Free holes in SrB2O4 (No. 14) was studied in HSE06+SOC (remark: The holes are so heavy that they may hop rather than move in bands, which the calculation assumes), where its Seebeck coefficient at 900 K and a carrier concentration of 1e+18 cm⁻³ equals 865 uV/K, its Seebeck coefficient at 900 K and a carrier concentration of 1e+19 cm⁻³ equals 666 uV/K, its Seebeck coefficient at 900 K and a carrier concentration of 1e+20 cm⁻³ equals 468 uV/K and its Seebeck coefficient at 900 K and a carrier concentration of 1e+21 cm⁻³ equals 269 uV/K.
Within r2SCAN+SOC, free holes in Sb4Se3 (No. 166) (remark: The undoped crystal's own electrons and holes change the coefficient by 10 μV/K or more up to 10¹⁹ per cm³ at 300 K, up to 10²⁰ at 600 K and up to 10²⁰ at 900 K, and the second set's often at heavier doping and lower temperature too. Those values, of which some even have their sign reversed, hang on the gap, and on giving electrons and holes the same relaxation time. r2SCAN usually makes a gap too narrow. HSE06 gives these bands a gap of 0.04 eV) is found to have a Seebeck coefficient at 900 K and a carrier concentration of 1e+19 cm⁻³ of 13 uV/K, a Seebeck coefficient at 900 K and a carrier concentration of 1e+20 cm⁻³ of 94 uV/K and a Seebeck coefficient at 900 K and a carrier concentration of 1e+21 cm⁻³ of 52 uV/K.
N-type conduction in zinkosite (ZnSO4) was studied in HSE06+SOC, where its Seebeck coefficient at 900 K and a carrier concentration of 1e+18 cm⁻³ equals -539 uV/K, its Seebeck coefficient at 900 K and a carrier concentration of 1e+19 cm⁻³ equals -342 uV/K and its Seebeck coefficient at 900 K and a carrier concentration of 1e+20 cm⁻³ equals -159 uV/K.
Within r2SCAN+SOC, free holes in Sr2ZnAsP (No. 36) is found to have a Seebeck coefficient at 900 K and a carrier concentration of 1e+18 cm⁻³ of 605 uV/K, a Seebeck coefficient at 900 K and a carrier concentration of 1e+19 cm⁻³ of 414 uV/K, a Seebeck coefficient at 900 K and a carrier concentration of 1e+20 cm⁻³ of 234 uV/K and a Seebeck coefficient at 900 K and a carrier concentration of 1e+21 cm⁻³ of 103 uV/K.
Within HSE06+SOC, n-type conduction in NbS2Br2 (No. 2) is found to have a Seebeck coefficient at 900 K and a carrier concentration of 1e+18 cm⁻³ of -717 uV/K, a Seebeck coefficient at 900 K and a carrier concentration of 1e+19 cm⁻³ of -518 uV/K, a Seebeck coefficient at 900 K and a carrier concentration of 1e+20 cm⁻³ of -321 uV/K and a Seebeck coefficient at 900 K and a carrier concentration of 1e+21 cm⁻³ of -131 uV/K.
Free holes in Y3AlC (No. 221) was studied in r2SCAN+SOC (remark: The undoped crystal's own electrons and holes change the coefficient by 10 μV/K or more up to 10²⁰ per cm³ at 300 K, up to 10²¹ at 600 K and up to 10²¹ at 900 K, and the second set's often at heavier doping and lower temperature too. Those values, of which some even have their sign reversed, hang on the overlap, and on giving electrons and holes the same relaxation time. r2SCAN can close a real gap. HSE06 gives these bands no gap), where its Seebeck coefficient at 900 K and a carrier concentration of 1e+18 cm⁻³ equals -22 uV/K, its Seebeck coefficient at 900 K and a carrier concentration of 1e+19 cm⁻³ equals -21 uV/K, its Seebeck coefficient at 900 K and a carrier concentration of 1e+20 cm⁻³ equals -6 uV/K and its Seebeck coefficient at 900 K and a carrier concentration of 1e+21 cm⁻³ equals 92 uV/K.
Within HSE06+SOC, n-type conduction in ordered CuIn0.5Ga0.5TeSe (No. 5) is found to have a Seebeck coefficient at 900 K and a carrier concentration of 1e+18 cm⁻³ of -364 uV/K, a Seebeck coefficient at 900 K and a carrier concentration of 1e+19 cm⁻³ of -192 uV/K and a Seebeck coefficient at 900 K and a carrier concentration of 1e+20 cm⁻³ of -109 uV/K.
Within r2SCAN+SOC, holes in Cs2TeO3 (P321) is found to have a Seebeck coefficient at 900 K and a carrier concentration of 1e+18 cm⁻³ of 802 uV/K, a Seebeck coefficient at 900 K and a carrier concentration of 1e+19 cm⁻³ of 603 uV/K, a Seebeck coefficient at 900 K and a carrier concentration of 1e+20 cm⁻³ of 404 uV/K and a Seebeck coefficient at 900 K and a carrier concentration of 1e+21 cm⁻³ of 203 uV/K.
Within HSE06+SOC, holes in MgCdGe2As4 (I-4) is found to have a Seebeck coefficient at 900 K and a carrier concentration of 1e+18 cm⁻³ of 630 uV/K, a Seebeck coefficient at 900 K and a carrier concentration of 1e+19 cm⁻³ of 435 uV/K, a Seebeck coefficient at 900 K and a carrier concentration of 1e+20 cm⁻³ of 254 uV/K and a Seebeck coefficient at 900 K and a carrier concentration of 1e+21 cm⁻³ of 112 uV/K.
N-type conduction in BaTe2O6 (No. 63) was studied in HSE06+SOC, where its Seebeck coefficient at 900 K and a carrier concentration of 1e+18 cm⁻³ equals -656 uV/K, its Seebeck coefficient at 900 K and a carrier concentration of 1e+19 cm⁻³ equals -458 uV/K, its Seebeck coefficient at 900 K and a carrier concentration of 1e+20 cm⁻³ equals -264 uV/K and its Seebeck coefficient at 900 K and a carrier concentration of 1e+21 cm⁻³ equals -96 uV/K.
N-type conduction in Cu3AsSe2S2 (No. 42) was studied in r2SCAN+SOC (remark: The undoped crystal's own electrons and holes change the coefficient by 10 μV/K or more up to 10²⁰ per cm³ at 300 K, up to 10²¹ at 600 K and up to 10²¹ at 900 K, and the second set's often at heavier doping and lower temperature too. Those values, of which some even have their sign reversed, hang on the overlap, and on giving electrons and holes the same relaxation time. r2SCAN can close a real gap), where its Seebeck coefficient at 900 K and a carrier concentration of 1e+18 cm⁻³ equals 50 uV/K, its Seebeck coefficient at 900 K and a carrier concentration of 1e+19 cm⁻³ equals 50 uV/K, its Seebeck coefficient at 900 K and a carrier concentration of 1e+20 cm⁻³ equals 44 uV/K and its Seebeck coefficient at 900 K and a carrier concentration of 1e+21 cm⁻³ equals -16 uV/K.
N-type conduction in CsLiSO4 (No. 62) was studied in r2SCAN+SOC, where its Seebeck coefficient at 900 K and a carrier concentration of 1e+18 cm⁻³ equals -554 uV/K, its Seebeck coefficient at 900 K and a carrier concentration of 1e+19 cm⁻³ equals -357 uV/K and its Seebeck coefficient at 900 K and a carrier concentration of 1e+20 cm⁻³ equals -172 uV/K.
Electrons in ScVO4 (P2/c) was studied in r2SCAN+SOC, where its Seebeck coefficient at 900 K and a carrier concentration of 1e+18 cm⁻³ equals -845 uV/K, its Seebeck coefficient at 900 K and a carrier concentration of 1e+19 cm⁻³ equals -646 uV/K, its Seebeck coefficient at 900 K and a carrier concentration of 1e+20 cm⁻³ equals -448 uV/K and its Seebeck coefficient at 900 K and a carrier concentration of 1e+21 cm⁻³ equals -250 uV/K.
N-type conduction in Sr2SnTe3 (No. 71) was studied in HSE06+SOC, where its Seebeck coefficient at 900 K and a carrier concentration of 1e+18 cm⁻³ equals -618 uV/K, its Seebeck coefficient at 900 K and a carrier concentration of 1e+19 cm⁻³ equals -420 uV/K, its Seebeck coefficient at 900 K and a carrier concentration of 1e+20 cm⁻³ equals -227 uV/K and its Seebeck coefficient at 900 K and a carrier concentration of 1e+21 cm⁻³ equals -58 uV/K.
Electrons in GaAl3O6 (P-1) was studied in r2SCAN+SOC, where its Seebeck coefficient at 900 K and a carrier concentration of 1e+18 cm⁻³ equals -513 uV/K, its Seebeck coefficient at 900 K and a carrier concentration of 1e+19 cm⁻³ equals -317 uV/K and its Seebeck coefficient at 900 K and a carrier concentration of 1e+20 cm⁻³ equals -139 uV/K.
N-type conduction in GeO2 (No. 40) was studied in r2SCAN+SOC, where its Seebeck coefficient at 900 K and a carrier concentration of 1e+18 cm⁻³ equals -546 uV/K, its Seebeck coefficient at 900 K and a carrier concentration of 1e+19 cm⁻³ equals -349 uV/K and its Seebeck coefficient at 900 K and a carrier concentration of 1e+20 cm⁻³ equals -166 uV/K.
Within r2SCAN+SOC, free holes in BaSrZnAs2 (No. 36) (remark: The undoped crystal's own electrons and holes change the coefficient by 10 μV/K or more up to 10¹⁸ per cm³ at 900 K, and the second set's often at heavier doping and lower temperature too. Those values hang on the gap, and on giving electrons and holes the same relaxation time. r2SCAN usually makes a gap too narrow. HSE06 gives these bands a gap of 1.08 eV) is found to have a Seebeck coefficient at 900 K and a carrier concentration of 1e+18 cm⁻³ of 424 uV/K, a Seebeck coefficient at 900 K and a carrier concentration of 1e+19 cm⁻³ of 414 uV/K, a Seebeck coefficient at 900 K and a carrier concentration of 1e+20 cm⁻³ of 235 uV/K and a Seebeck coefficient at 900 K and a carrier concentration of 1e+21 cm⁻³ of 97 uV/K.
Within r2SCAN+SOC, free holes in CaSiF6 (No. 225) (remark: The holes are so heavy that they may hop rather than move in bands, which the calculation assumes) is found to have a Seebeck coefficient at 900 K and a carrier concentration of 1e+18 cm⁻³ of 917 uV/K, a Seebeck coefficient at 900 K and a carrier concentration of 1e+19 cm⁻³ of 719 uV/K, a Seebeck coefficient at 900 K and a carrier concentration of 1e+20 cm⁻³ of 520 uV/K and a Seebeck coefficient at 900 K and a carrier concentration of 1e+21 cm⁻³ of 322 uV/K.
Within r2SCAN+SOC, free holes in chalcopyrite Ga0.5Al0.5P is found to have a Seebeck coefficient at 900 K and a carrier concentration of 1e+18 cm⁻³ of 709 uV/K, a Seebeck coefficient at 900 K and a carrier concentration of 1e+19 cm⁻³ of 510 uV/K, a Seebeck coefficient at 900 K and a carrier concentration of 1e+20 cm⁻³ of 314 uV/K and a Seebeck coefficient at 900 K and a carrier concentration of 1e+21 cm⁻³ of 136 uV/K.
Within r2SCAN+SOC, electrons in tetragonal CaTiO3 (I4/mcm) is found to have a Seebeck coefficient at 900 K and a carrier concentration of 1e+18 cm⁻³ of -776 uV/K, a Seebeck coefficient at 900 K and a carrier concentration of 1e+19 cm⁻³ of -578 uV/K, a Seebeck coefficient at 900 K and a carrier concentration of 1e+20 cm⁻³ of -380 uV/K and a Seebeck coefficient at 900 K and a carrier concentration of 1e+21 cm⁻³ of -187 uV/K.
Within HSE06+SOC, electrons in zinc-blende BeSe (F-43m) is found to have a Seebeck coefficient at 900 K and a carrier concentration of 1e+18 cm⁻³ of -609 uV/K, a Seebeck coefficient at 900 K and a carrier concentration of 1e+19 cm⁻³ of -411 uV/K, a Seebeck coefficient at 900 K and a carrier concentration of 1e+20 cm⁻³ of -220 uV/K and a Seebeck coefficient at 900 K and a carrier concentration of 1e+21 cm⁻³ of -75 uV/K.
Electrons in BaCuAs (P63/mmc) was studied in HSE06+SOC, where its Seebeck coefficient at 900 K and a carrier concentration of 1e+18 cm⁻³ equals 24 uV/K, its Seebeck coefficient at 900 K and a carrier concentration of 1e+19 cm⁻³ equals -18 uV/K, its Seebeck coefficient at 900 K and a carrier concentration of 1e+20 cm⁻³ equals -186 uV/K and its Seebeck coefficient at 900 K and a carrier concentration of 1e+21 cm⁻³ equals -102 uV/K.
N-type conduction in SrCaAs2O7 (No. 2) was studied in r2SCAN+SOC, where its Seebeck coefficient at 900 K and a carrier concentration of 1e+18 cm⁻³ equals -547 uV/K, its Seebeck coefficient at 900 K and a carrier concentration of 1e+19 cm⁻³ equals -350 uV/K and its Seebeck coefficient at 900 K and a carrier concentration of 1e+20 cm⁻³ equals -166 uV/K.
N-type conduction in KAuF6 (No. 166) was studied in r2SCAN+SOC, where its Seebeck coefficient at 900 K and a carrier concentration of 1e+18 cm⁻³ equals -875 uV/K, its Seebeck coefficient at 900 K and a carrier concentration of 1e+19 cm⁻³ equals -677 uV/K, its Seebeck coefficient at 900 K and a carrier concentration of 1e+20 cm⁻³ equals -478 uV/K and its Seebeck coefficient at 900 K and a carrier concentration of 1e+21 cm⁻³ equals -278 uV/K.